AgFe(CO3)2 (space group R-3) / r2SCAN+U / rms vibrational amplitude of silver along a single axis at T = 298 K: 0.109 angstrom / rms vibrational amplitude of iron along a single axis at T = 298 K: 0.081 angstrom / rms vibrational amplitude of carbon along a single axis at T = 298 K: 0.083 angstrom / rms vibrational amplitude of oxygen along a single axis at T = 298 K: 0.099 angstrom
MgZnPtO4 (space group Imma) / r²SCAN / rms vibrational amplitude of magnesium along a single axis at T = 298 K: 0.071 angstrom / rms vibrational amplitude of zinc along a single axis at T = 298 K: 0.076 angstrom / rms vibrational amplitude of platinum along a single axis at T = 298 K: 0.052 angstrom / rms vibrational amplitude of oxygen along a single axis at T = 298 K: 0.070 angstrom
AgGaGeSe4 (space group I-4) / r2SCAN+rVV10 / rms vibrational amplitude of silver along a single axis at T = 298 K: 0.150 angstrom / rms vibrational amplitude of gallium along a single axis at T = 298 K: 0.115 angstrom / rms vibrational amplitude of germanium along a single axis at T = 298 K: 0.101 angstrom / rms vibrational amplitude of selenium along a single axis at T = 298 K: 0.113 angstrom
wurtzite copper hydride / r²SCAN / rms vibrational amplitude of copper along a single axis at T = 298 K: 0.144 angstrom / rms vibrational amplitude of hydrogen along a single axis at T = 298 K: 0.167 angstrom
SnICl (space group Pnma) / r2SCAN+rVV10 / rms vibrational amplitude of tin along a single axis at T = 298 K: 0.164 angstrom / rms vibrational amplitude of iodine along a single axis at T = 298 K: 0.144 angstrom / rms vibrational amplitude of chlorine along a single axis at T = 298 K: 0.143 angstrom
beta-platinum dioxide (space group Pnnm) / r²SCAN / rms vibrational amplitude of platinum along a single axis at T = 298 K: 0.045 angstrom / rms vibrational amplitude of oxygen along a single axis at T = 298 K: 0.065 angstrom
6H-BaTcO3 (space group P63/mmc) / r²SCAN / rms vibrational amplitude of barium along a single axis at T = 298 K: 0.079 angstrom / rms vibrational amplitude of technetium along a single axis at T = 298 K: 0.055 angstrom / rms vibrational amplitude of oxygen along a single axis at T = 298 K: 0.082 angstrom
GdYScSbO7 (space group Imma) / r²SCAN / rms vibrational amplitude of gadolinium along a single axis at T = 298 K: 0.076 angstrom / rms vibrational amplitude of yttrium along a single axis at T = 298 K: 0.081 angstrom / rms vibrational amplitude of scandium along a single axis at T = 298 K: 0.062 angstrom / rms vibrational amplitude of antimony along a single axis at T = 298 K: 0.050 angstrom / rms vibrational amplitude of oxygen along a single axis at T = 298 K: 0.077 angstrom
Pr2Tl (space group Pmmn) / r²SCAN / rms vibrational amplitude of praseodymium along a single axis at T = 298 K: 0.126 angstrom / rms vibrational amplitude of thallium along a single axis at T = 298 K: 0.117 angstrom
KSn2(PO4)3 (space group R-3) / r²SCAN / rms vibrational amplitude of potassium along a single axis at T = 298 K: 0.171 angstrom / rms vibrational amplitude of tin along a single axis at T = 298 K: 0.064 angstrom / rms vibrational amplitude of phosphorus along a single axis at T = 298 K: 0.067 angstrom / rms vibrational amplitude of oxygen along a single axis at T = 298 K: 0.101 angstrom
thiospinel CoRh2S4 (space group Fd-3m) / r²SCAN / rms vibrational amplitude of cobalt along a single axis at T = 298 K: 0.077 angstrom / rms vibrational amplitude of rhodium along a single axis at T = 298 K: 0.063 angstrom / rms vibrational amplitude of sulfur along a single axis at T = 298 K: 0.072 angstrom
Cu2MgSnSe4 (space group P-42m) / r²SCAN / rms vibrational amplitude of copper along a single axis at T = 298 K: 0.140 angstrom / rms vibrational amplitude of magnesium along a single axis at T = 298 K: 0.120 angstrom / rms vibrational amplitude of tin along a single axis at T = 298 K: 0.102 angstrom / rms vibrational amplitude of selenium along a single axis at T = 298 K: 0.108 angstrom
α-triphosphorus pentanitride (space group C2/c) / r²SCAN / rms vibrational amplitude of phosphorus along a single axis at T = 298 K: 0.057 angstrom / rms vibrational amplitude of nitrogen along a single axis at T = 298 K: 0.089 angstrom
Y3MnGaS7 (space group P63) / r²SCAN / rms vibrational amplitude of yttrium along a single axis at T = 298 K: 0.092 angstrom / rms vibrational amplitude of manganese along a single axis at T = 298 K: 0.098 angstrom / rms vibrational amplitude of gallium along a single axis at T = 298 K: 0.088 angstrom / rms vibrational amplitude of sulfur along a single axis at T = 298 K: 0.089 angstrom
GdNiBi (space group F-43m) / r²SCAN / rms vibrational amplitude of gadolinium along a single axis at T = 298 K: 0.075 angstrom / rms vibrational amplitude of nickel along a single axis at T = 298 K: 0.090 angstrom / rms vibrational amplitude of bismuth along a single axis at T = 298 K: 0.074 angstrom